DFT results

CrTiN2 [Cm]; OFR2; total magnetic moment 0.00 μB per formula unit
Mg4TeSe3 [P-6m2]; r2SCAN+rVV10; total magnetic moment 0.00 μB per formula unit
TlLu2F7 [Cmmm]; r2SCAN; total magnetic moment 0.00 μB per formula unit
Eu(SH)I [P63mc]; r2SCAN+rVV10; total magnetic moment 7.0 μB per formula unit
Pb8Ti7SiO24 [Pm-3m]; HSE06; total magnetic moment 0.00 μB per formula unit
Ca3Ga2N4 [Pnnm]; r2SCAN; total magnetic moment 0.00 μB per formula unit
cerium(III) thioborate [Pna21]; r2SCAN; total magnetic moment 1.0 μB per formula unit
Mn2NiSb6 [P-31m]; r2SCAN; total magnetic moment 0.00 μB per formula unit